{"formula": "AlBN2", "sg": "R3m", "xc": "PET-OMat-S (machine-learned potential)", "mean κ_lat (T = 300 K) [W/mK]": 23.55, "basal-plane (⊥ c) lattice thermal conductivity at room temperature [W/mK]": 18.14, "c-axis lattice thermal conductivity at room temperature [W/mK]": 34.37, "average lattice thermal conductivity of the isotopically pure crystal at room temperature [W/mK]": 23.77}
{"formula": "ordered In0.625Al0.375As", "sg": "#160", "xc": "PET-MAD-S 1.6 (machine-learned potential)", "mean κ_lat (T = 300 K) [W/mK]": 15.43, "basal-plane (⊥ c) lattice thermal conductivity at room temperature [W/mK]": 18.15, "c-axis lattice thermal conductivity at room temperature [W/mK]": 9.994, "average lattice thermal conductivity of the isotopically pure crystal at room temperature [W/mK]": 15.45}
{"formula": "CaF2", "sg": "Fm-3m", "case": "+1.5% uniaxial strain along [110]", "xc": "r2SCAN", "remark": "doubtful", "mean κ_lat (T = 300 K) [W/mK]": 9.985, "average lattice thermal conductivity of the isotopically pure crystal at room temperature [W/mK]": 10.04, "lab value": "unstrained CaF2 (Fm-3m): thermal conductivity = 9.5 W/(m K) (298 K)"}
{"formula": "GaAl3Sb4", "sg": "R3m", "xc": "PET-MAD-S 1.6 (machine-learned potential)", "mean κ_lat (T = 300 K) [W/mK]": 33.50, "basal-plane (⊥ c) lattice thermal conductivity at room temperature [W/mK]": 36.50, "c-axis lattice thermal conductivity at room temperature [W/mK]": 27.50, "average lattice thermal conductivity of the isotopically pure crystal at room temperature [W/mK]": 34.08}